DFT results

## B1 F15 O3 Te3 (P63/m), +3% (0001) biaxial strain
TPSSh results
calculated band gap: 5.77 eV

## nickel gold telluride (NiAuTe2) (R-3m)
r2SCAN+rVV10 results
calculated band gap: 0.00 eV